First-principles data

* Y2NbRu5B2 in #127: r2SCAN DOS at the Fermi level 0.56 per eV per atom
* Sr2Ru7O18 in P-1, neutral Sr vacancy, Sr-rich: r2SCAN ΔE_f without atomic relaxation 8.80 eV, ΔM_net 0.2 μB
* BaBe2AsP in #107: HSE06 calculated band gap E_g 0.71 eV
* germanium monosulfide in #44: r2SCAN+rVV10 electric field gradient (EFG) V_zz at germanium nuclei -9.42 ×10²¹ V/m², asymmetry parameter of the electric field gradient at Ge 0.09, Ge NQCC (absolute value) 44.7 MHz, max. NQR freq. (Ge) 7.44 MHz, electric field gradient (EFG) V_zz at sulfur nuclei -6.54 ×10²¹ V/m², asymmetry parameter of the electric field gradient at S 0.20
* IrAl2 in #225: PBEsol B_0 149 GPa
* BaMg2As2 in #139: r2SCAN+rVV10 per-atom electron population of the occupied Ba(5p) states 6.0, occupied Ba 5p band center relative to the valence band maximum -13.73 eV, per-atom electron population of the occupied As(4s) states 1.8, occupied As 4s band center relative to the valence band maximum -10.11 eV, per-atom electron population of the occupied As(4p) states 4.9, occupied As 4p band center relative to the valence band maximum -1.99 eV
* Mn2RhSe4 in #8: r2SCAN d_NN(Rh–Se) 2.49 Å, d_NN(Mn–Se) 2.51 Å
* Ta4W in #166, same cell size and shape as V4W: HSE06 (remark: without LO-TO splitting) top zone-centre optical mode 257 cm-1
* GeSb2Se4, free-standing 2D crystal, bilayer, 0° twist, Se atop Ge: r2SCAN+rVV10 interlayer binding energy of the bilayer 0.289 J m⁻²
* LaWGe3 in #194: r2SCAN formation energy -0.40 eV atom⁻¹
* CuSi2P3 in #9, electrons in the conduction band: r2SCAN + spin-orbit coupling (remark: The undoped crystal's own electrons and holes change the coefficient by 10 μV/K or more up to 10¹⁸ per cm³ at 600 K and up to 10¹⁹ at 900 K, and the second set's often at heavier doping and lower temperature too. Those values hang on the gap, and on giving electrons and holes the same relaxation time. r2SCAN usually makes a gap too narrow. HSE06 gives these bands a gap of 0.98 eV) 600 K Seebeck coefficient when doped to 1e+18 carriers per cubic centimeter -398 μV K⁻¹, 600 K Seebeck coefficient when doped to 1e+19 carriers per cubic centimeter -378 μV K⁻¹, 600 K Seebeck coefficient when doped to 1e+20 carriers per cubic centimeter -202 μV K⁻¹, 600 K Seebeck coefficient when doped to 1e+21 carriers per cubic centimeter -74 μV K⁻¹
* R-3m Ba3Nb2O8 (01-12) on Fd-3m Si (100), fit 2: r2SCAN+rVV10 interface separation energy 1.17 J m⁻², minimum distance across the interface d_min 1.69 Å, interfacial dipole shift -1.42 eV
* I-43d Bi4Si3O12 (100) on 4H SiC (11-20): r2SCAN+rVV10 interface separation energy 1.40 J m⁻², minimum distance across the interface d_min 1.65 Å, interfacial dipole shift -0.94 eV
* ordered AgGa0.5Al0.5 in #15: r2SCAN PDOS(E_F) of silver 4d orbitals per eV per atom of Ag 0.052, PDOS(E_F) of gallium 4s orbitals per eV per atom of Ga 0.11, PDOS(E_F) of gallium 4p orbitals per eV per atom of Ga 0.29, PDOS(E_F) of aluminum 3p orbitals per eV per atom of Al 0.28
* BaLaZn2 in #123: r2SCAN reflectivity (450 nm) 62 %, reflectivity (550 nm) 62 %, reflectivity (633 nm) 58 %, reflectivity (650 nm) 58 %
* Sr2PdSi in #160: r2SCAN+rVV10 E_hull 48 meV per atom, cohesive energy 3.88 eV atom⁻¹, mass per unit volume 3.93 g/cc